[r2SCAN with HSE06 band edges] tetragonal terbium phosphate, O-site vacancy (VO) (remark: further charges may be stable): 300 K emission peak width (FWHM) for capture of a CBM electron by the +2 charge state = 0.98 eV
[r2SCAN+rVV10 with HSE06 band edges] Bi2S6O21 (P-1), N on O's site, site 2i at 0.27 0.72 0.44: 300 K emission peak width (FWHM) for capture of a CBM electron by the 0 charge state = 0.90 eV
[r2SCAN with HSE06 band edges] HoCuS2 (Pnma), F on S's site, site 4c at 0.3 0.25 0.26: emission bandwidth at room temperature for hole capture by a center of charge -1 = 0.46 eV
[DD-RSH-CAM] rutile SnO2 (P42/mnm), Pd on Sn's site: 300 K emission peak width (FWHM) for capture of a CBM electron by the +1 charge state = 0.65 eV
[r2SCAN+rVV10 with HSE06 band edges] LaBi3Te6 (P21/m), interstitial Te: emission bandwidth at room temperature for hole capture by a center of charge +1 = 0.26 eV
[r2SCAN with HSE06 band edges] Y4Zr3O12 (P-1), Al substitutional on Zr (AlZr), crystallographic site 1a located at 0, 0, 0 (remark: further charges may be stable): 300 K emission peak width (FWHM) for capture of a CBM electron by the 0 charge state = 0.72 eV
[r2SCAN with HSE06 band edges] Al2GeO4F2 (Pnma), Sb on Ge's site: emission bandwidth at room temperature for hole capture by a center of charge 0 = 0.81 eV
[r2SCAN with HSE06 band edges] Rb2TbYO4 (P-3m1), Rb-on-Tb antisite (RbTb) (remark: further charges may be stable): 300 K emission peak width (FWHM) for capture of a CBM electron by the -1 charge state = 0.55 eV
[r2SCAN with HSE06 band edges] beta-silicon nitride (P63/m), Sb substitutional on Si (SbSi): emission bandwidth at room temperature for hole capture by a center of charge 0 = 0.77 eV
[r2SCAN+rVV10 with HSE06 band edges] MgGa2Se2S2 (R-3m), N substitutional on Se (NSe): 300 K emission peak width (FWHM) for capture of a CBM electron by the 0 charge state = 0.43 eV
[HSE06] disilicon dinitride oxide (Cmc21), In substitutional on Si (InSi) (remark: further charges may be stable): 300 K emission peak width (FWHM) for capture of a CBM electron by the 0 charge state = 0.76 eV
[r2SCAN+rVV10 with HSE06 band edges] monoclinic SiAs (C2/m), Si vacancy, site 4i at 0.37 0 0.59 (remark: further charges may be stable): emission bandwidth at room temperature for hole capture by a center of charge -2 = 0.30 eV
[r2SCAN+rVV10 with HSE06 band edges] Mg3CdTe4 (P-43m), Mg-site vacancy (VMg) (remark: further charges may be stable): 300 K emission peak width (FWHM) for capture of a CBM electron by the -1 charge state = 0.37 eV
[r2SCAN with HSE06 band edges] potassium metatitanate (Cmcm), Cr substitutional on Ti (CrTi): 300 K emission peak width (FWHM) for capture of a CBM electron by the +1 charge state = 0.75 eV
[r2SCAN with HSE06 band edges] Sr2VN3 (C2/c), C substitutional on N (C(N)), Wyck. 4e, frac. coords [0, 0.55, 0.25] (remark: further charges may be stable): 300 K emission peak width (FWHM) for capture of a CBM electron by the 0 charge state = 0.43 eV
[r2SCAN+rVV10 with HSE06 band edges] Sr2SnS4 (Ama2), S-on-Sn antisite (SSn) (remark: further charges may be stable): emission bandwidth at room temperature for hole capture by a center of charge -2 = 0.47 eV
[r2SCAN with HSE06 band edges] Ba3SrO4 (Cmmm), Sr vacancy (remark: further charges may be stable): 300 K emission peak width (FWHM) for capture of a CBM electron by the -1 charge state = 0.52 eV
[r2SCAN+rVV10 with HSE06 band edges] CsTmZnSe3 (Cmcm), Zn-site vacancy (VZn) (remark: further charges may be stable): 300 K emission peak width (FWHM) for capture of a CBM electron by the -1 charge state = 0.42 eV
[r2SCAN with HSE06 band edges] Sr2RhTaO6 (I4/m), Ti substitutional on Ta (TiTa) (remark: further charges may be stable): 300 K emission peak width (FWHM) for capture of a CBM electron by the 0 charge state = 0.47 eV
[r2SCAN with HSE06 band edges] AgAsTeO6 (P-31c), Si substitutional on As (SiAs) (remark: further charges may be stable): 300 K emission peak width (FWHM) for capture of a CBM electron by the 0 charge state = 0.34 eV
[r2SCAN+rVV10 with HSE06 band edges] Ta3SBr7 (Cm), O substitutional on Br (OBr), 4b (0.18, 0.25, 0.27): emission bandwidth at room temperature for hole capture by a center of charge -1 = 0.31 eV
[r2SCAN with HSE06 band edges] Sr2Zr3O8 (C2/m), N on O's site, site 4i at 0.1 0 0.41 (remark: further charges may be stable): 300 K emission peak width (FWHM) for capture of a CBM electron by the 0 charge state = 0.71 eV
[r2SCAN with HSE06 band edges] rhombohedral aluminum carbide (R-3m), C self-interstitial (C(i)): 300 K emission peak width (FWHM) for capture of a CBM electron by the +1 charge state = 0.54 eV
[r2SCAN with HSE06 band edges] Be2Ge2As3P (C2), Sb substitutional on Ge (SbGe): emission bandwidth at room temperature for hole capture by a center of charge 0 = 0.23 eV
[r2SCAN+rVV10 with HSE06 band edges] BaTe2 (I4/mcm), Br on Te's site: 300 K emission peak width (FWHM) for capture of a CBM electron by the 0 charge state = 0.33 eV